crystal; symmetry; functional; result
Rb2GeBr2I2; #139; r2SCAN meta-GGA; conventional cell volume (Z = 2) 554.5 Å³
Y-cesium tin triiodide; -; BEEF-vdW; conventional cell volume (20 atoms) 980.6 Å³
LaAg2Al2; I4/mmm; DFT (PBEsol); conventional cell volume (10 atoms) 209.0 Å³
CdZnTe2; #160; Stillinger-Weber (force field); "conventional cell volume (hexagonal axes) 744.4 Å³; number of formula units Z 6"
Y5Ru3; P63/mcm; r2SCAN meta-GGA; "conventional cell volume 370.6 Å³; number of atoms in the cell 16; volume per atom 23.16 Å³"
Y3Zn9Ga2; Immm; r2SCAN meta-GGA; "conventional cell volume 495.0 Å³; number of formula units Z 2; volume per atom 17.68 Å³"
ordered K0.75Rb0.25Cl; #65; MACE-MPA-0 (machine-learned potential); "conventional cell volume 541.8 Å³; number of atoms in the cell 16"
InSn; #123; DFT (PBEsol); "conventional cell volume (Z = 1) 52.29 Å³; volume per atom 26.15 Å³"
B19 TiAu martensite; -; EAM (force field); conventional cell volume (Z = 2) 71.68 Å³
HfSiC2; #156; DFT (PBE); "conventional cell volume 106.1 Å³; number of atoms in the cell 8"
BeCd4Se2Te3; #8; PET-OMAD-S+D3(BJ) (machine-learned potential); "conventional cell volume (Z = 2) 558.3 Å³; volume per atom 27.91 Å³"
MnFe; #67; MEAM (force field); conventional cell volume (8 atoms) 96.14 Å³